compound  symmetry  method  cell volume V (10 atoms) [Å³]
O6 Sn1 Sr2 Ti1  P4/mmm, no. 123  rigid-ion Morse (force field)  127.5